Compound	Space group	Theory	Density [g cm⁻³]	Energy of cohesion [eV/atom]	Density of states at the Fermi level [per eV per atom]	experimental value
τ-MnAl	P4/mmm	r2SCAN meta-GGA	4.90	3.73	0.362	MnAl (τ (L1_0), P4/mmm): density = 5.2 g/cm³